First-principles data

DFT (r2SCAN) run on a-W76Zn24 (remark: a learned potential made the glass; some cells are partly ordered) finished: D(EF) = 0.55 per eV per atom, bare Sommerfeld coefficient = 1.6 ×10⁻⁴ k_B/K per atom
DFT (r2SCAN) run on O9Sr4Ta2 [P-3c1] finished: CV,m at 50 K = 64 J/(mol K), CV,m at 100 K = 146 J/(mol K), CV,m at 200 K = 249 J/(mol K), CV,m at 298 K = 302 J/(mol K), CV,m at 600 K = 352 J/(mol K), CV,m at 1000 K = 366 J/(mol K)
DFT (r2SCAN) run on CoGa3Mg [Pnma] finished: energy above the convex hull = 85 meV/atom, cohesive energy Ec = 3.12 eV per atom, total DOS at the Fermi energy = 0.55 per eV per atom, γ_bare = 6.45 mJ/(mol K²), density ρ = 6.11 g/cm^3
PBEsol+DMFT run on MoNiP2Sr [I-4m2] finished: Sommerfeld coefficient = 5.405 mJ/(mol K²)
PBEsol+DMFT run on As2Nb3 [P4/m] finished: Sommerfeld coefficient = 9.380 mJ/(mol K²)
a learned potential, harmonic, at constant volume, without any electrons' part, on a structure that the potential relaxed and DFT didn't run on CN2OSr2 [R-3m] finished: harmonic heat capacity at 298 K by a learned potential = 114.0 J/(mol K)
DFT (r2SCAN) run on LaYO3 [Ibca] finished: CV,m at 50 K = 17.0 J/(mol K), CV,m at 100 K = 47.5 J/(mol K), CV,m at 200 K = 88.0 J/(mol K), CV,m at 298 K = 104.5 J/(mol K), CV,m at 600 K = 119.0 J/(mol K), CV,m at 1000 K = 122.5 J/(mol K)
PBEsol+DMFT run on CoPt [P4/nmm] finished: Sommerfeld coefficient = 55.50 mJ/(mol K²)
PBEsol+DMFT run on Nb4W5 [I4/mmm] finished: Sommerfeld coefficient = 12.258 mJ/(mol K²)
PBEsol+DMFT run on S2Se4Ti2V [P3m1] finished: Sommerfeld coefficient = 17.559 mJ/(mol K²)
r2SCAN+U run on NiHfF6 [R-3] finished: CV,m at 50 K = 36.8 J/(mol K), CV,m at 100 K = 88.0 J/(mol K), CV,m at 200 K = 143.2 J/(mol K), CV,m at 298 K = 167.2 J/(mol K), CV,m at 600 K = 190.4 J/(mol K), CV,m at 1000 K = 196.0 J/(mol K)
DFT (r2SCAN) run on amorphous Co70B23C7 (remark: a learned potential made the glass) finished: vibrational entropy at 300 K = 2.73 k_B per atom, zero-point energy = 55.9 meV/atom
PET-MAD, harmonic, on a structure that the potential relaxed and DFT didn't run on Al2Ge3N4 [P2_1] finished: MLIP ratio of the top to the bottom of the first phonon gap (1 if gapless) = 1.04, zero-point energy from a machine-learned potential = 80.4 meV/atom, MLIP vibrational entropy S_vib at 298 K = 144.0 J/(mol K)
DFT (r2SCAN) run on Al2GeLa8 [C2/m] finished: energy above the convex hull = 60 meV/atom, cohesive energy Ec = 4.20 eV per atom, total DOS at the Fermi energy = 0.84 per eV per atom, γ_bare = 21.9 mJ/(mol K²), density ρ = 5.98 g/cm^3
DFT (r2SCAN) run on Co4GaY [F-43m] finished: energy above the convex hull = 153 meV/atom, cohesive energy Ec = 4.41 eV per atom, total DOS at the Fermi energy = 1.15 per eV per atom, γ_bare = 16.20 mJ/(mol K²), density ρ = 7.79 g/cm^3
DFT (r2SCAN) run on Au5Ca12N2 [C2/m] finished: energy above the convex hull = 64 meV/atom, cohesive energy Ec = 3.44 eV per atom, total DOS at the Fermi energy = 0.36 per eV per atom, γ_bare = 16.0 mJ/(mol K²), density ρ = 4.68 g/cm^3, DFT+SOC formation energy = -0.726 eV per atom
PET-MAD, anharmonic (SCPH), at 300 K, on a structure that the potential relaxed and DFT didn't run on Cs3(P2O2F10)(PF6) [P-1], temperature: 300 finished: MLP-based SCPH phonon entropy Sph at 300 K = 586 J/(mol K)
r2SCAN+rVV10 run on uranyl dihydroxide (UO2(OH)2) [Cmce] finished: 50 K vibrational entropy = 10.5 J/(mol K), 100 K vibrational entropy = 32.9 J/(mol K), 200 K vibrational entropy = 78.4 J/(mol K), 298 K vibrational entropy = 116.9 J/(mol K), 600 K vibrational entropy = 203.7 J/(mol K), 1000 K vibrational entropy = 278.6 J/(mol K) [observed: standard entropy = 128.1 J/(mol K) (α, orthorhombic, 298.15 K, adiabatic calorimetry)]
PBEsol+DMFT run on AgCoSb2 [P-3m1] finished: Sommerfeld coefficient = 8.280 mJ/(mol K²)
DFT (r2SCAN) run on IrO5V [C2/c] finished: energy above the convex hull = 65 meV/atom, cohesive energy Ec = 5.30 eV per atom, total DOS at the Fermi energy = 0.11 per eV per atom, γ_bare = 1.82 mJ/(mol K²), density ρ = 5.85 g/cm^3, DFT+SOC formation energy = -1.604 eV per atom
PBEsol+DMFT run on ZrTiV4N2 [Imma] finished: Sommerfeld coefficient = 21.120 mJ/(mol K²)
PBEsol+DMFT run on Ni3N [P6322] finished: Sommerfeld coefficient = 8.020 mJ/(mol K²)
DFT (r2SCAN) run on Er5NiPb3 [P6_3/mcm] (remark: 4f levels left out) finished: energy above the convex hull = 11 meV/atom, total DOS at the Fermi energy = 0.71 per eV per atom, γ_bare = 15.03 mJ/(mol K²), density ρ = 10.8 g/cm^3, DFT+SOC formation energy = -0.657 eV per atom
DFT (r2SCAN) run on GaMgPt2Sr [I-4m2] finished: energy above the convex hull = 20 meV/atom, cohesive energy Ec = 4.44 eV per atom, total DOS at the Fermi energy = 0.40 per eV per atom, γ_bare = 4.75 mJ/(mol K²), density ρ = 9.24 g/cm^3, DFT+SOC formation energy = -0.864 eV per atom
DFT (r2SCAN) run on Au6Zn8In [R-3] finished: energy above the convex hull = 22 meV/atom, cohesive energy Ec = 2.51 eV per atom, total DOS at the Fermi energy = 0.30 per eV per atom, γ_bare = 10.5 mJ/(mol K²), density ρ = 11.32 g/cm^3, DFT+SOC formation energy = -0.213 eV per atom
DFT (r2SCAN) run on Ag6CaLa2 [P6/mmm] finished: energy above the convex hull = 23 meV/atom, cohesive energy Ec = 3.29 eV per atom, total DOS at the Fermi energy = 0.76 per eV per atom, γ_bare = 16.20 mJ/(mol K²), density ρ = 7.30 g/cm^3
r2SCAN+rVV10 run on amorphous B45N29H26 at 2.031 g/cm³ (remark: a learned potential made the glass) finished: vibrational entropy at 300 K = 0.763 k_B per atom, zero-point energy = 179 meV/atom
r2SCAN+DMFT at 600 K with a fixed double counting run on AlNiZr [P-62m] finished: proportion of states on the magnetic ions at the poorer edge of the DMFT band gap, defined as 0 if the gap is absent or set by a broad band = 0.00 %, electronic heat capacity coefficient by DMFT = 2.61 mJ/(mol K²)
DFT (r2SCAN) run on Al4C4Hf [P-3m1] finished: energy above the convex hull = 12 meV/atom, cohesive energy Ec = 6.09 eV per atom, total DOS at the Fermi energy = 0.12 per eV per atom, γ_bare = 2.61 mJ/(mol K²), density ρ = 5.29 g/cm^3, DFT+SOC formation energy = -0.407 eV per atom
r2SCAN+rVV10 run on yttrium tritelluride (YTe3) [Cmcm] finished: energy above the convex hull = 0.0 meV/atom, cohesive energy Ec = 4.05 eV per atom, total DOS at the Fermi energy = 0.20 per eV per atom, γ_bare = 1.92 mJ/(mol K²), density ρ = 6.53 g/cm^3, DFT+SOC formation energy = -1.075 eV per atom
PBEsol+DMFT run on Ge2In3RhY3 [P-62m] (remark: doubtful: the k-mesh, or the interpolation on it, may be too coarse) finished: Sommerfeld coefficient = 5.967 mJ/(mol K²)
DFT (r2SCAN) run on La6FeRh2 [P21/c] finished: energy above the convex hull = 136 meV/atom, cohesive energy Ec = 4.64 eV per atom, total DOS at the Fermi energy = 0.82 per eV per atom, γ_bare = 17.46 mJ/(mol K²), density ρ = 6.85 g/cm^3